compound  space group  system  theory  result
AlCoLu  Pnma  -  DFT (r2SCAN)  D_calc 8.68 g/cm3; decomposition energy (negative if stable) 13 meV per atom; cohesive energy 4.62 eV/atom; total DOS at the Fermi energy 0.55 per eV per atom
cubic Br₆Cs₂Sn  -  ion: Cs, by: vacancy  the learned potential PET-MAD (on structures that it relaxed and DFT didn't)  activation energy for Cs vacancy hopping (machine-learned force field) 1.47 eV; ML-potential V_Cs diffusion barrier E_mig for transport in all three directions 1.47 eV